{"compound": "AgAuSn2Se4", "space_group": "Fmm2", "method": "r2SCAN+rVV10", "energy above the convex hull [meV per atom]": 172, "crystal binding energy relative to isolated atoms [eV atom⁻¹]": 3.27, "DOS at the Fermi level [per eV per atom]": 0.15, "Sommerfeld constant without mass enhancement [mJ/(mol K²)]": 2.88, "ρ [g/cm3]": 6.60, "formation energy with SOC [eV atom⁻¹]": -0.170}
{"compound": "Ba6FeCoC8", "space_group": "P-1", "method": "PBEsol+DMFT", "γ [mJ/(mol K²)]": 63.44}
{"compound": "Sc2AlN", "space_group": "C2/c", "method": "r2SCAN meta-GGA", "energy above the convex hull [meV per atom]": 116, "crystal binding energy relative to isolated atoms [eV atom⁻¹]": 5.35, "DOS at the Fermi level [per eV per atom]": 0.33, "Sommerfeld constant without mass enhancement [mJ/(mol K²)]": 3.16, "ρ [g/cm3]": 3.37}
{"compound": "NiPd2Te6", "space_group": "P-31m", "method": "r2SCAN+rVV10", "energy above the convex hull [meV per atom]": 3, "crystal binding energy relative to isolated atoms [eV atom⁻¹]": 3.51, "DOS at the Fermi level [per eV per atom]": 0.45, "Sommerfeld constant without mass enhancement [mJ/(mol K²)]": 9.63, "ρ [g/cm3]": 8.00, "formation energy with SOC [eV atom⁻¹]": -0.308}
{"compound": "layered perovskite Sr2RuO4", "space_group": "I4/mmm", "system": "(100) surface, 3.8 Å film", "method": "PBEsol+DMFT", "γ [mJ/(mol K²)]": 96.67}
{"compound": "Ba2MgP2", "space_group": "Cmc21", "method": "r2SCAN+rVV10", "vibrational entropy at 50 K [J/(mol K)]": 23.0, "vibrational entropy at 100 K [J/(mol K)]": 64.5, "vibrational entropy at 200 K [J/(mol K)]": 131.0, "vibrational entropy at 298 K [J/(mol K)]": 176.5, "vibrational entropy at 600 K [J/(mol K)]": 261.0, "vibrational entropy at 1000 K [J/(mol K)]": 324.0}
{"compound": "Cs2NaVO4", "space_group": "P21/m", "method": "r2SCAN meta-GGA", "vibrational entropy at 50 K [J/(mol K)]": 39.2, "vibrational entropy at 100 K [J/(mol K)]": 95.2, "vibrational entropy at 200 K [J/(mol K)]": 181.6, "vibrational entropy at 298 K [J/(mol K)]": 243.2, "vibrational entropy at 600 K [J/(mol K)]": 367.2, "vibrational entropy at 1000 K [J/(mol K)]": 464.8}
{"compound": "bixbyite lutetium oxide (Lu2O3)", "method": "r2SCAN meta-GGA", "constant-volume heat capacity at 50 K [J/(mol K)]": 19.0, "constant-volume heat capacity at 100 K [J/(mol K)]": 45.0, "constant-volume heat capacity at 200 K [J/(mol K)]": 82.0, "constant-volume heat capacity at 298 K [J/(mol K)]": 100.5, "constant-volume heat capacity at 600 K [J/(mol K)]": 117.5, "constant-volume heat capacity at 1000 K [J/(mol K)]": 122.0, "observed": "heat capacity = 102.1 J/(mol K) (Mn2O3 type, 293 K)"}
{"compound": "Ac3Zn2Si4", "space_group": "C2/m", "method": "r2SCAN+rVV10, harmonic, at constant volume", "isochoric heat capacity at 298 K from r2SCAN harmonic lattice dynamics [J/(mol K)]": 207.9}
{"compound": "SrCoIrO6", "space_group": "P312", "method": "r2SCAN+U", "vibrational entropy at 50 K [J/(mol K)]": 16.2, "vibrational entropy at 100 K [J/(mol K)]": 49.5, "vibrational entropy at 200 K [J/(mol K)]": 117.9, "vibrational entropy at 298 K [J/(mol K)]": 178.2, "vibrational entropy at 600 K [J/(mol K)]": 311.4, "vibrational entropy at 1000 K [J/(mol K)]": 420.3}
{"compound": "SrMgAg2Al", "space_group": "I-4m2", "method": "r2SCAN meta-GGA", "energy above the convex hull [meV per atom]": 36, "crystal binding energy relative to isolated atoms [eV atom⁻¹]": 2.79, "DOS at the Fermi level [per eV per atom]": 0.55, "Sommerfeld constant without mass enhancement [mJ/(mol K²)]": 6.45, "ρ [g/cm3]": 5.04}
{"compound": "Sr2CuFeO6", "space_group": "Fm-3m", "method": "r2SCAN+U", "energy above the convex hull [meV per atom]": 75, "DOS at the Fermi level [per eV per atom]": 0.36, "Sommerfeld constant without mass enhancement [mJ/(mol K²)]": 8.4, "ρ [g/cm3]": 5.75}